Calculated properties

With DFT-r2SCAN, we obtain for a random alloy of GaP0.969N0.031 (F-43m) an average Ga–P bond length of 2.36 Å and an average Ga–N bond length of 2.05 Å.